With r2SCAN+rVV10, we obtain for Mn6P2Se3 (R-3m) a conventional cell volume (hexagonal axes, Z = 3) of 592.0 Å³.
With PBE, we obtain for Pb3CoLa3Dy2 (P6_3/mcm) a cell volume V of 539.3 Å³, a number of formula units Z of 2 and a volume per atom of 29.96 Å³.